DFT results

cubic Ti6ZnBi [Pm-3, cubic] | r²SCAN | number of electrons in occupied 6p states per Bi atom: 3.8 | band center ε_6p − EF of occupied Bi states: -4.08 eV
orthorhombic SrCaZnSb2 [Cmc21, orthorhombic] | r2SCAN with spin–orbit coupling (remark: The undoped crystal's own electrons and holes change the coefficient by 10 μV/K or more up to 10¹⁹ per cm³ at 600 K and up to 10¹⁹ at 900 K, and the second set's often at heavier doping and lower temperature too. Those values, of which some even have their sign reversed, hang on the gap, and on giving electrons and holes the same relaxation time. r2SCAN usually makes a gap too narrow. HSE06 gives these bands a gap of 0.42 eV) | intrinsic S at 600 K: -35 μV/K | intrinsic S at 900 K: -37 μV/K